Simulation summary

Q: What does r2SCAN+U give for Na2CaPuCl8 (P2/m)?
A: The Pu spin moment magnitude (with SOC) is 3.68 μB and the net spin magnetic moment including spin–orbit interaction is 3.86 μB per formula unit.

Task: estimate the r2SCAN+rVV10 result for Fr2PaTe3 (C2/m).
Answer: Pa spin moment magnitude (with SOC) 0.99 μB

Q: What does r2SCAN+U give for Cs2PuI5Cl (Cm)?
A: The Pu spin moment magnitude (with SOC) is 3.89 μB.

Task: estimate the r2SCAN result for GdHPo (P-6m2).
Answer: Gd spin moment magnitude (with SOC) 6.89 μB